DFT results

orthorhombic Ba$_3$Li$_4$As$_4$ (space group Immm, no. 71)
functional: r²SCAN
electric field gradient V$_{zz}$ at Li: 0.083 ×10²¹ V/m²
EFG asymmetry parameter η at the Li site: 0.21
absolute value of the nuclear quadrupole coupling constant of lithium: 0.080 MHz
position of the highest-frequency peak in the lithium NQR spectrum: 0.041 MHz

cubic TiHg$_6$As$_4$Cl$_7$ (space group Pa-3, no. 205)
functional: r²SCAN+rVV10
electric field gradient V$_{zz}$ at Ti: 8.01 ×10²¹ V/m²
EFG asymmetry parameter η at the Ti site: 0.33
absolute value of the nuclear quadrupole coupling constant of titanium: 47.8 MHz
position of the highest-frequency peak in the titanium NQR spectrum: 10.1 MHz

tetragonal Sc$_3$GeN (space group P4/mbm, no. 127)
functional: r²SCAN
electric field gradient V$_{zz}$ at Ge: 7.26 ×10²¹ V/m²
EFG asymmetry parameter η at the Ge site: 0.23
absolute value of the nuclear quadrupole coupling constant of germanium: 34.4 MHz
position of the highest-frequency peak in the germanium NQR spectrum: 5.71 MHz
electric field gradient V$_{zz}$ at N: 0.67 ×10²¹ V/m²
EFG asymmetry parameter η at the N site: 0.00

orthorhombic Ag$_6$MgSc$_5$ (space group Immm, no. 71)
functional: r²SCAN
electric field gradient V$_{zz}$ at Mg: -0.20 ×10²¹ V/m²
EFG asymmetry parameter η at the Mg site: 0.40
absolute value of the nuclear quadrupole coupling constant of magnesium: 0.981 MHz
position of the highest-frequency peak in the magnesium NQR spectrum: 0.286 MHz

PdCu5Zn6 (space group Cmmm)
functional: r²SCAN
electric field gradient V$_{zz}$ at Pd: 1.71 ×10²¹ V/m²
EFG asymmetry parameter η at the Pd site: 0.76
absolute value of the nuclear quadrupole coupling constant of palladium: 27.3 MHz
position of the highest-frequency peak in the palladium NQR spectrum: 7.52 MHz

hexagonal Y$_3$LiSiS$_7$ (space group P6$_3$, no. 173)
functional: r²SCAN
electric field gradient V$_{zz}$ at Li: 0.00 ×10²¹ V/m²
electric field gradient V$_{zz}$ at Y: -6.02 ×10²¹ V/m²
EFG asymmetry parameter η at the Y site: 0.56
electric field gradient V$_{zz}$ at Si: -0.78 ×10²¹ V/m²
EFG asymmetry parameter η at the Si site: 0.00

Tl2Ac2NpS6 (space group C2/m)
functional: r²SCAN+rVV10
electric field gradient V$_{zz}$ at Tl: -5.33 ×10²¹ V/m²
EFG asymmetry parameter η at the Tl site: 0.08
electric field gradient V$_{zz}$ at Ac: 20.0 ×10²¹ V/m²
EFG asymmetry parameter η at the Ac site: 0.16

monoclinic Ag$_2$IrBa$_4$ (space group C2/m, no. 12)
functional: r²SCAN
electric field gradient V$_{zz}$ at Ag: 6.53 ×10²¹ V/m²
EFG asymmetry parameter η at the Ag site: 0.08

Mg5VO6 (space group C2/m)
functional: r²SCAN+U
electric field gradient V$_{zz}$ at V: 0.24 ×10²¹ V/m²
EFG asymmetry parameter η at the V site: 0.25
absolute value of the nuclear quadrupole coupling constant of vanadium: 0.303 MHz
position of the highest-frequency peak in the vanadium NQR spectrum: 0.065 MHz

tetragonal CuZrSi (space group P4/nmm, no. 129)
functional: r²SCAN
electric field gradient V$_{zz}$ at Zr: 0.72 ×10²¹ V/m²
EFG asymmetry parameter η at the Zr site: 0.00
absolute value of the nuclear quadrupole coupling constant of zirconium: 3.07 MHz
position of the highest-frequency peak in the zirconium NQR spectrum: 0.921 MHz
electric field gradient V$_{zz}$ at Cu: -0.89 ×10²¹ V/m²
EFG asymmetry parameter η at the Cu site: 0.00

monoclinic ThB$_{12}$H$_{12}$ (space group Cc, no. 9)
functional: r²SCAN
electric field gradient V$_{zz}$ at Th: 19.0 ×10²¹ V/m²
EFG asymmetry parameter η at the Th site: 0.68
absolute value of the nuclear quadrupole coupling constant of thorium: 1431 MHz
position of the highest-frequency peak in the thorium NQR spectrum: 399 MHz

rhombohedral Ir$_9$Sc$_2$Y (space group R-3m, no. 166)
functional: r²SCAN
electric field gradient V$_{zz}$ at Y: 10.1 ×10²¹ V/m²
EFG asymmetry parameter η at the Y site: 0.00
electric field gradient V$_{zz}$ at Sc: 1.42 ×10²¹ V/m²
EFG asymmetry parameter η at the Sc site: 0.00
absolute value of the nuclear quadrupole coupling constant of scandium: 7.53 MHz
position of the highest-frequency peak in the scandium NQR spectrum: 1.61 MHz

tetragonal Ir$_3$NiLa$_2$Si$_4$ (space group P-4m2, no. 115)
functional: r²SCAN
electric field gradient V$_{zz}$ at La: 7.47 ×10²¹ V/m²
EFG asymmetry parameter η at the La site: 0.43
absolute value of the nuclear quadrupole coupling constant of lanthanum: 37.2 MHz
position of the highest-frequency peak in the lanthanum NQR spectrum: 7.83 MHz
electric field gradient V$_{zz}$ at Ni: -3.86 ×10²¹ V/m²
EFG asymmetry parameter η at the Ni site: 0.00

MnCo (space group R-3m)
functional: r²SCAN
electric field gradient V$_{zz}$ at Mn: 0.88 ×10²¹ V/m²
EFG asymmetry parameter η at the Mn site: 0.00
absolute value of the nuclear quadrupole coupling constant of manganese: 7.04 MHz
position of the highest-frequency peak in the manganese NQR spectrum: 2.11 MHz
electric field gradient V$_{zz}$ at Co: -2.32 ×10²¹ V/m²
EFG asymmetry parameter η at the Co site: 0.00

NiAl2O4 (space group Imma)
functional: r²SCAN+U
electric field gradient V$_{zz}$ at Ni: 1.94 ×10²¹ V/m²
EFG asymmetry parameter η at the Ni site: 0.08
absolute value of the nuclear quadrupole coupling constant of nickel: 7.59 MHz
position of the highest-frequency peak in the nickel NQR spectrum: 3.80 MHz

rhombohedral Y$_8$Sb$_4$AsSe$_3$ (space group R-3m, no. 166)
functional: r²SCAN+rVV10
electric field gradient V$_{zz}$ at As: -1.93 ×10²¹ V/m²
EFG asymmetry parameter η at the As site: 0.00
absolute value of the nuclear quadrupole coupling constant of arsenic: 14.5 MHz
position of the highest-frequency peak in the arsenic NQR spectrum: 7.26 MHz
electric field gradient V$_{zz}$ at Se: -2.71 ×10²¹ V/m²
EFG asymmetry parameter η at the Se site: 0.56